Hg3Mg2PbSe3Te3 [Cm, no. 8] was studied in PET-MAD-S 1.6 (machine-learned potential), where its conventional cell volume equals 782.7 Å³ and its number of atoms in the cell equals 24.
Within PBEsol, Ag5Mg3Y2 [Amm2, no. 38] is found to have a conventional cell volume (20 atoms) of 431.4 Å³ and a volume per atom of 21.57 Å³.
Within BEEF-vdW, orthorhombic PdS2 is found to have a conventional cell volume (12 atoms) of 257.4 Å³.
Br2ClIPt [C2/m, no. 12] was studied in rVV10, where its conventional cell volume equals 551.9 Å³, its number of atoms in the cell equals 20 and its volume per atom equals 27.60 Å³.
Within PBEsol, ordered RbKAgAs0.5P0.5 [Pm, no. 6] is found to have a conventional cell volume (8 atoms) of 237.2 Å³ and a volume per atom of 29.65 Å³.
Within r2SCAN, AcBiOF4 [P3m1] is found to have a conventional cell volume (7 atoms) of 113.7 Å³ and a volume per atom of 16.24 Å³.
Al3As5In2 [R3m, no. 160] was studied in PBEsol, where its conventional cell volume (hexagonal axes) equals 748.1 Å³, its number of formula units Z equals 3 and its volume per atom equals 24.94 Å³.
Within PBEsol, Ba2CuGe6Pt [Amm2, no. 38] is found to have a conventional cell volume (Z = 2) of 416.1 Å³ and a volume per atom of 20.81 Å³.
Within r2SCAN, GeTe2Y3 [P-3m1, no. 164] is found to have a conventional cell volume (Z = 1) of 169.9 Å³.
Within r2SCAN, AgI4MnNa [I-4, no. 82] is found to have a conventional cell volume (14 atoms) of 562.1 Å³.
GeMn2O4 [Imma, no. 74] was studied in r²SCAN+U, where its conventional cell volume (Z = 8) equals 641.2 Å³ and its volume per atom equals 11.45 Å³.
AlCGa3O4 [Cc, no. 9] was studied in PBEsol, where its conventional cell volume (Z = 4) equals 482.1 Å³.